Q: What does r2SCAN+rVV10 give for the fcc platinum (110)/perovskite yttrium scandate (001) interface, fit 2 (remark: this method failed a lab check: work of separation)?
A: The work of separation is 1.96 J/m².

Task: estimate the the study of adsorption in HSE06 (starting from r2SCAN+rVV10's structures) result for Ag2CdGeTe2Se2(1 0 1) surface (C2) (slab: large).
Answer: adsorption energy of CO by HSE06 -0.13 eV

Q: What does r2SCAN+U+rVV10 give for MoC4O4F6 (P-1)?
A: The highest phonon frequency is 1688 cm-1, the highest longitudinal phonon frequency at gamma is 1688 cm-1, the mean phonon frequency is 573 cm-1, the Debye temperature of the mean phonon frequency is 1099 K, the widest phonon gap is 228 cm-1 and the zero point energy is 106.5 meV/atom.

Experiment gives CdS (P63mc) a defect level below the conduction band of 32.7 meV, or 0.0327 eV (for Cl, donor).
Task: estimate the hybrid DFT (HSE06) result for S-site Cl in wurtzite CdS (remark: further charges may be stable).
Answer: transition level above valence band (+1/0) 2.20 eV and transition level below conduction band (+1/0) 0.03 eV

Task: estimate the DFT (r2SCAN) result for Ti2NbWC4 (P2/m).
Answer: volume 10 Å³ per atom

Q: What does DFT (r2SCAN) give for SrSb2B4O12 (C2/c)?
A: The field gradient Vzz (Sr) is 5.75 ×10²¹ V/m², the field gradient's asymmetry (Sr) is 0.18, the quadrupole coupling size (Sr) is 42.4 MHz and the highest NQR line (Sr) is 7.05 MHz.

Q: What does DFT (r2SCAN) give for Ba3Al11 (Immm)?
A: The reflectance (450 nm) is 64 %, the reflectance (550 nm) is 63 %, the reflectance (633 nm) is 63 % and the reflectance (650 nm) is 63 %.

Task: estimate the hybrid DFT (HSE06) result for chalcopyrite ZnSiN2 ((110)-plane biaxial strain: +3%, cell clamped out of plane).
Answer: calculated band gap 4.2 eV